Calculated properties

According to r²SCAN, Co5Ga in C2/m has an elastic constant C46 of -50.6 GPa.

At the r²SCAN level, CaFe2PN in Cmcm shows a largest magnetic moment from the spin density integrated over an atomic sphere of 2.38 μB and an energy of the lowest competing magnetic order relative to the lowest altermagnetic order of -236 meV per magnetic atom.

At the r²SCAN level, BaCaTaN3 in Cmcm shows an energy above the ground-state hull of 8 meV/atom, a cohesive energy Ec of 5.80 eV/atom, a volumetric mass density of 6.68 g/cc and a formation energy with SOC of -1.391 eV/atom.

At the r2SCAN+rVV10 level, InGaSeS in P-3m1 (at 600 K) shows a median heat-carrier speed in the least thermally conductive direction of 1.2 km/s and a median τph (heat carriers, lowest-κ direction) of 42 ps.